According to r²SCAN, Ti3Sb (space group I4/mcm, No. 140) has an elastic constant (C11) of 222 GPa, an elastic constant (C12) of 79.1 GPa, an elastic constant (C13) of 54.7 GPa, an elastic constant (C33) of 203 GPa, an elastic constant (C44) of 42.0 GPa and an elastic constant (C66) of 84.0 GPa.